First-principles data

At the r²SCAN+U level, MnSeO<sub>4</sub>·H<sub>2</sub>O in C2/c, monoclinic shows an avg. on-site spring constant k of Mn of 142 N/m, an avg. on-site spring constant k of H of 249 N/m, an avg. on-site spring constant k of Se of 943 N/m and an avg. on-site spring constant k of O of 316 N/m.

According to r²SCAN with HSE06 band edges, the interface between crystalline Re<sub>3</sub>Cu and a-HfO<sub>2</sub>, interfacial oxygen 7 nm⁻² (remark: a learned potential made the glass; doubtful) has a hole injection barrier of 2.752 eV.

According to r2SCAN meta-GGA, Sc<sub>4</sub>Co<sub>3</sub>Cu in P4/mmm, tetragonal has a L* (CIELAB colour) of 72, a CIE 1976 a* coordinate of 1, a CIELAB b* of -3 and a CIELAB chroma C* of 3.

At the HSE06 hybrid DFT level, Pb<sub>3</sub>MnBr<sub>6</sub>Cl<sub>2</sub> in C2/m, monoclinic shows a theoretical band gap of 3.67 eV.

According to r2SCAN meta-GGA, Mg<sub>4</sub>Pt<sub>2</sub>AlSi in P-6m2, hexagonal has a formation energy per atom of -0.72 eV per atom.

According to r2SCAN meta-GGA, LaCu5Zn7 in Imm2 has a Zn 3d orbital occupancy per atom of 10 and a barycentre of the filled part of the Zn 3d band referenced to the Fermi energy of -7.52 eV.

According to DFT (PBEsol), a (110)-oriented surface of Sr<sub>2</sub>CaMg<sub>3</sub> in P4/mmm, tetragonal (8.6 Å film) has an E<sub>vac</sub> − E<sub>F</sub> of 2.98 eV.

At the Boltzmann equation in r²SCAN+U level, Ni<sub>2</sub>Cr<sub>2</sub>Ge<sub>2</sub>O<sub>9</sub> in P-3c1, trigonal (temperature: 300) shows an average phonon linewidth-to-frequency ratio at room temperature from the Boltzmann transport equation with r2SCAN+U of 0.99 % and a coherence fraction κ<sub>C</sub>/κ<sub>L</sub> at room temperature (r2SCAN+U, BTE) of 3.62 %.

At the r²SCAN+rVV10 level, K<sub>2</sub>CaThSe<sub>4</sub> in P2/m, monoclinic shows a one-dimensional rms displacement of K atoms at 0 K of 0.062 angstrom, a one-dimensional rms displacement of Ca atoms at 0 K of 0.053 angstrom, a one-dimensional rms displacement of Th atoms at 0 K of 0.031 angstrom and a one-dimensional rms displacement of Se atoms at 0 K of 0.044 angstrom.

According to G0W0 from r²SCAN, Sc3S4 in Cmmm (start: r²SCAN) has a G0W0 quasiparticle lifetime of electrons 2 eV above the Fermi level of 2.3 fs, a G0W0 electron inelastic mean free path at 2 eV of 0.5 nm, a hot-hole lifetime at 2 eV (G0W0) of 32.5 fs, a G0W0 hole inelastic mean free path at 2 eV of 8.4 nm and a G0W0 electron inelastic mean free path at 5 eV of 0.6 nm.

At the rVV10 level, Ti2MnTe6 in P-3m1 shows a N(E) within ~0.4 eV of E<sub>F</sub> of 0.611 states/eV per atom, a spin polarisation in the vicinity of the Fermi level of -5.74 % and a highest spin magnetic moment among all atomic sites of 2.997 μB.

At the r2SCAN meta-GGA level, CaMgPtSn in Cmc21 shows a Pt 5d orbital occupancy per atom of 9.3, a barycentre of the filled part of the Pt 5d band referenced to the Fermi energy of -3.47 eV, a Sn 5s orbital occupancy per atom of 1.6, a barycentre of the filled part of the Sn 5s band referenced to the Fermi energy of -7.74 eV, a Sn 5p orbital occupancy per atom of 3.7 and a barycentre of the filled part of the Sn 5p band referenced to the Fermi energy of -2.80 eV.

At the r2SCAN meta-GGA level, β-CaP<sub>2</sub>O<sub>6</sub> shows a frequency of the strongest IR mode of 1045 cm^-1, a band strength A of the most intense IR absorption of 888 km/mol, an infrared intensity sum of 6438 km/mol and a highest polar longitudinal optical phonon frequency of 1315 cm^-1.

At the r2SCAN meta-GGA level, Pd<sub>2</sub>ZnAl<sub>4</sub> in P4/mmm, tetragonal shows a reflectance dip wavelength of 650 nm and a reflectance at the dip of 48 %.

At the r2SCAN meta-GGA level, Pb(OH)Br in Pnma, orthorhombic shows a second-order elastic constant C<sub>11</sub> of 45.5 GPa, a second-order elastic constant C<sub>12</sub> of 23.0 GPa, a second-order elastic constant C<sub>13</sub> of 20.4 GPa, a second-order elastic constant C<sub>22</sub> of 55.9 GPa, a second-order elastic constant C<sub>23</sub> of 19.9 GPa and a second-order elastic constant C<sub>33</sub> of 45.4 GPa.

According to r²SCAN+rVV10, K2ScSbTe4 in P2/m has an average volume per atom of 33.6 Å3/atom.

At the r2SCAN meta-GGA level, YRhNi<sub>2</sub> in C2/m, monoclinic shows a N(E) within ~0.4 eV of E<sub>F</sub> of 0.755 states/eV per atom, a spin polarisation in the vicinity of the Fermi level of -45.26 %, a highest Γ-point phonon frequency of the simulation cell of 234.4 cm^-1 and a highest spin magnetic moment among all atomic sites of 0.538 μB.

According to r2SCAN meta-GGA, AgGaS<sub>2</sub> in Pna2<sub>1</sub>, orthorhombic has a frequency of the strongest IR mode of 355 cm^-1, a band strength A of the most intense IR absorption of 186 km/mol, an infrared intensity sum of 1075 km/mol and a highest polar longitudinal optical phonon frequency of 392 cm^-1.

At the r²SCAN with spin–orbit coupling level, Pd<sub>14</sub>AgAu in Amm2, orthorhombic shows an anisotropy constant K of 0.12 MJ/m³, a magnetic anisotropy energy (MAE) of 0.013 meV per magnetic atom and a net spin magnetization of 0.25 T.

At the HSE06 hybrid DFT level, YBe[BO<sub>3</sub>(OH)](OH) in P2<sub>1</sub>, monoclinic shows a theoretical band gap of 6.64 eV.

According to r²SCAN+rVV10 shifted to the HSE06 gap, Sr2P2S6·10H2O in P-1 has a n<sub>∞</sub> of 1.85, a clamped-ion dielectric permittivity ε(∞) of 3.43, a real refractive index (589 nm) of 1.90, a birefringence in the long-wavelength limit of 0.066, a birefringence at a wavelength of 589 nm of 0.070 and an Abbe number (ν<sub>d</sub>) of 27.

At the r²SCAN with spin–orbit coupling level, valence-band holes in Sn<sub>3</sub>S<sub>4</sub> in R-3m, rhombohedral (remark: The undoped crystal's own electrons and holes change the coefficient by 10 μV/K or more up to 10²¹ per cm³ at 300 K, up to 10²¹ at 600 K and up to 10²¹ at 900 K, and the second set's often at heavier doping and lower temperature too. Those values hang on the overlap, and on giving electrons and holes the same relaxation time. r2SCAN can close a real gap. HSE06 gives these bands no gap) shows a peak τ-scaled power factor σS²/τ at room temperature of 2.9 ×10¹⁰ W/(m K² s), a peak τ-scaled power factor σS²/τ at 600 K of 2.4 ×10¹⁰ W/(m K² s) and a peak τ-scaled power factor σS²/τ at 900 K of 5.4 ×10¹⁰ W/(m K² s).

According to r2SCAN meta-GGA, Zr<sub>2</sub>Pd<sub>2</sub>CuAgIn<sub>2</sub> in P-4m2, tetragonal has a total e–ph coupling constant of 0.36, a relative contribution of the three lowest phonon branches to λ of 34 %, a critical temperature for superconductivity of 0.00 K, an anisotropic superconducting transition temperature of 0.00 K, an electronic specific heat coefficient γ including electron-phonon enhancement of 9.1 mJ/(K² mol of formula units) and a density of states at the Fermi level for both spins of 0.36 per eV per atom.

According to r2SCAN meta-GGA, Hf<sub>2</sub>TiIn in I4/mmm, tetragonal has an imaginary part of the interband dielectric function at 0.5 eV of 70, an imaginary part of the interband dielectric function at 0.75 eV of 42, an imaginary part of the interband dielectric function at 1 eV of 35, an imaginary part of the interband dielectric function at 1.25 eV of 29, an imaginary part of the interband dielectric function at 1.5 eV of 27 and an imaginary part of the interband dielectric function at 2 eV of 23.